Hf3Rh4 [R-3, No. 148]
functional: DFT (r2SCAN)
theoretical band gap: 0.0 eV

samarium hydroxide sulfate [P2_1/c, No. 14]
functional: r2SCAN shifted to the HSE06 gap
remark: 4f levels left out
onset of direct absorption at 1 per μm: 7.80 eV
theoretical onset above band gap: 0.28 eV
onset of direct absorption at 10 per μm: 7.98 eV
direct absorption at 589 nm: 0.00 per μm
efficiency of an ideal solar cell 0.5 μm thick by direct absorption: 0.0 %

VRh2Zn [Pmmm, No. 47]
functional: DFT (r2SCAN)
field gradient Vzz (V): 2.53 ×10²¹ V/m²
field gradient's asymmetry (V): 0.53
quadrupole coupling size (V): 3.18 MHz
highest NQR line (V): 0.662 MHz
field gradient Vzz (Zn): -0.61 ×10²¹ V/m²
field gradient's asymmetry (Zn): 0.44

Bi2S6O21 [P-1, No. 2], Sn(Bi), site multiplicity 2, Wyckoff letter i, coordinates 0.09, 0.09, 0.27
functional: r2SCAN+rVV10 with HSE06 band edges
zero phonon line (electron capture at charge 0): 3.73 eV
relaxation energy (electron capture at charge 0): 1.38 eV
mean phonon energy (electron capture at charge 0): 75 meV
classical barrier to nonradiative capture (electron capture at charge 0): 1.00 eV
emission peak if radiative (electron capture at charge 0): 2.35 eV
emission width at 300 K (electron capture at charge 0): 0.80 eV

cesium hexafluorotantalate(V) [R-3m, No. 166]
functional: OFR2
remark: doubtful
hole mass (harmonic mean over directions): 5.839 m_e

barium cuprate [P3_121, No. 152]
functional: r2SCAN+U
Curie Weiss temperature: 39 K

MgSn3 [Pm-3m, No. 221]
functional: DFT (r2SCAN)
states at Fermi level with spin-orbit coupling: 0.34 per eV per atom

NbWMo2 [Immm, No. 71]
functional: DFT (r2SCAN)
field gradient Vzz (Nb): 1.61 ×10²¹ V/m²
field gradient's asymmetry (Nb): 0.51
quadrupole coupling size (Nb): 12.4 MHz
highest NQR line (Nb): 2.03 MHz
field gradient Vzz (W): 5.73 ×10²¹ V/m²
field gradient's asymmetry (W): 0.11